Simulation summary

## ordered SrSn0.5Ge1.5 in Pnma, No. 62
r2SCAN results
strontium 4d density of states at the Fermi energy per eV per strontium atom: 0.27
tin 5s density of states at the Fermi energy per eV per tin atom: 0.069
tin 5p density of states at the Fermi energy per eV per tin atom: 0.13
germanium 4s density of states at the Fermi energy per eV per germanium atom: 0.024
germanium 4p density of states at the Fermi energy per eV per germanium atom: 0.22

## Ti2Cr2C3 in C2/m
r2SCAN results
titanium 3d density of states at the Fermi energy per eV per titanium atom: 0.42
chromium 3d density of states at the Fermi energy per eV per chromium atom: 0.88
carbon 2p density of states at the Fermi energy per eV per carbon atom: 0.11

## Ga12TiY3 in P4/mmm, No. 123
r2SCAN results
yttrium 4d density of states at the Fermi energy per eV per yttrium atom: 0.40
titanium 3d density of states at the Fermi energy per eV per titanium atom: 1.06
gallium 4s density of states at the Fermi energy per eV per gallium atom: 0.099
gallium 4p density of states at the Fermi energy per eV per gallium atom: 0.23

## Ag4OF2 in C2/m, No. 12
r2SCAN results
silver 4d density of states at the Fermi energy per eV per silver atom: 0.027
oxygen 2p density of states at the Fermi energy per eV per oxygen atom: 0.14
fluorine 2p density of states at the Fermi energy per eV per fluorine atom: 0.011

## InZnRhZr in F-43m, No. 216
r2SCAN results
zirconium 4d density of states at the Fermi energy per eV per zirconium atom: 0.73
rhodium 4d density of states at the Fermi energy per eV per rhodium atom: 0.42
zinc 3d density of states at the Fermi energy per eV per zinc atom: 0.016
indium 5s density of states at the Fermi energy per eV per indium atom: 0.008
indium 5p density of states at the Fermi energy per eV per indium atom: 0.23

## In2Ti4Hf2C in Immm, No. 71
r2SCAN results
hafnium 5d density of states at the Fermi energy per eV per hafnium atom: 0.51
titanium 3d density of states at the Fermi energy per eV per titanium atom: 0.90
indium 5s density of states at the Fermi energy per eV per indium atom: 0.015
indium 5p density of states at the Fermi energy per eV per indium atom: 0.15
carbon 2p density of states at the Fermi energy per eV per carbon atom: 0.12

## AlZnCuCa in R3m, No. 160
r2SCAN results
calcium 3d density of states at the Fermi energy per eV per calcium atom: 0.48
copper 3d density of states at the Fermi energy per eV per copper atom: 0.067
zinc 3d density of states at the Fermi energy per eV per zinc atom: 0.009
aluminum 3p density of states at the Fermi energy per eV per aluminum atom: 0.39

## AcCe3La4N8 in R-3m, No. 166
r2SCAN results
lanthanum 5d density of states at the Fermi energy per eV per lanthanum atom: 0.31
lanthanum 4f density of states at the Fermi energy per eV per lanthanum atom: 0.031
cerium 5d density of states at the Fermi energy per eV per cerium atom: 0.21
cerium 4f density of states at the Fermi energy per eV per cerium atom: 2.25
actinium 6d density of states at the Fermi energy per eV per actinium atom: 0.20
actinium 5f density of states at the Fermi energy per eV per actinium atom: 0.048